DFT results

When BiY2O2 (I4/mmm) is measured, the Sommerfeld coefficient is 2.71 mJ/(mol K²) (polycrystal, nominal x = 1.6 sample, normal state at 1000 Oe, specific heat). According to DFT (r2SCAN), BiY2O2 (space group I4/mmm, tetragonal) has a hull distance of 0.0 meV atom⁻¹, an E_coh of 6.18 eV/atom, an electronic density of states at the Fermi level N(EF) of 0.12 per eV per atom, a band-structure Sommerfeld coefficient γ_band of 1.40 mJ/(mol K²), a density of 6.89 g/cc and an E_form (SOC) of -2.941 eV/atom.